Calculated properties

Crystal; Symmetry; Theory; Result; experimental value
Ag6Se2S; P42/mnm; r²SCAN; "hole mass (in the ab plane) 0.60 m_e; hole mass (along c) 0.40 m_e"; -
calcium manganese indium bromide (CaMnInBr5); C2/c; r2SCAN+U+rVV10; "hole mass (at 13° from [101]) 1.1 m_e; hole mass (along b) 1.6 m_e; hole mass (at 8° from [10−1]) 8.7 m_e"; -
K3PrHo2Te6; C2/m; r2SCAN+rVV10; "hole mass (along a) 0.38 m_e; hole mass (along b) 0.38 m_e; hole mass (normal to the ab plane) 2.2 m_e"; -
InGeF5; Immm; r²SCAN; "hole mass (along a) 0.84 m_e; hole mass (along c) 1.4 m_e; hole mass (along b) 9.3 m_e"; -
scandium vanadium oxide (ScV2O6); Cm; r2SCAN+U; hole mass (along b) 4.6 m_e; -
lanthanum osmium oxide (La5Os2O12); C2/m; r²SCAN; "hole mass (along a) 3.6 m_e; hole mass (along b) 7.5 m_e; hole mass (normal to the ab plane) 49 m_e"; -
copper technetium chloride (Cu2TcCl6); R-3; r2SCAN+rVV10; "hole mass (in the ab plane) 7.0 m_e; hole mass (along c) 28 m_e"; -
Li2CuCl3; Imm2; r²SCAN; hole mass (along a) 1.8 m_e; -
C9H14CdKN3O10; P-1; r2SCAN+rVV10; hole mass (at 9° from the normal to the ac plane) 14 m_e; -
KMoH2Br8; P-1; r2SCAN+U+rVV10; "hole mass (at 13° from a) 0.64 m_e; hole mass (at 18° from the normal to the ac plane) 2.3 m_e; hole mass (at 5° from the normal to the ab plane) 10 m_e"; -
Pb2ScSbO6; C2/c; r²SCAN; "hole mass (at 3° from [10−1]) 0.97 m_e; hole mass (along b) 1.1 m_e; hole mass (at 3° from [101]) 1.5 m_e"; -
Li2MgCdCl6; R3; r²SCAN; "hole mass (in the ab plane) 3.9 m_e; hole mass (along c) 3.1 m_e"; -
silver magnesium mercury chloride (Ag2MgHgCl6); R3; r²SCAN; "hole mass (in the ab plane) 3.9 m_e; hole mass (along c) 5.1 m_e"; -
ordered Hf0.25Zr0.75S2; R-3m; r2SCAN+rVV10; "hole mass (in the ab plane) 1.9 m_e; hole mass (along c) 0.43 m_e"; -
cadmium sulfide (CdS); R3m; r2SCAN+rVV10; "hole mass (in the ab plane) 1.1 m_e; hole mass (along c) 1.3 m_e"; CdS (wurtzite, P63mc): hole mass = 0.7 m_e (in the basal plane, A valence band), hole mass = 0.81 m_e (along c, B valence band)
strontium magnesium tin sulfide (Sr2MgSnS5); Cmc21; r²SCAN; "hole mass (along a) 1.0 m_e; hole mass (along c) 2.5 m_e; hole mass (along b) 15 m_e"; -
lead cadmium neptunium oxide (PbCd2NpO6); R3; r²SCAN; "hole mass (in the ab plane) 7.2 m_e; hole mass (along c) 3.7 m_e"; -
lithium calcium zirconium selenide (Li2CaZrSe4); P2/m; r²SCAN; "hole mass (along b) 0.57 m_e; hole mass (at 6° from a) 0.70 m_e; hole mass (at 6° from the normal to the ab plane) 1.4 m_e"; -
AsCl11; P-1; r2SCAN+rVV10; "hole mass (at 23° from a) 7.2 m_e; hole mass (at 20° from [110]) 8.0 m_e; hole mass (at 2° from the normal to the ab plane) 30 m_e"; -
MgVF6; C2/m; r2SCAN+U; "hole mass (along a) 12 m_e; hole mass (along b) 35 m_e"; -
rubidium lithium scandium bromide (RbLi2ScBr6); R-3; r2SCAN+rVV10; hole mass (in the ab plane) 1.8 m_e; -
strontium stannate (SrSnO3); Imma; r²SCAN; "hole mass (along a) 1.3 m_e; hole mass (along c) 1.7 m_e; hole mass (along b) 3.2 m_e"; -
C9H12N2O3; P-1; r2SCAN+rVV10; "hole mass (at 12° from [10−1]) 2.5 m_e; hole mass (at 7° from [101]) 15 m_e"; -
yttrium scandium uranium oxide (YScUO6); P-31c; r²SCAN; "hole mass (in the ab plane) 3.0 m_e; hole mass (along c) 1.6 m_e"; -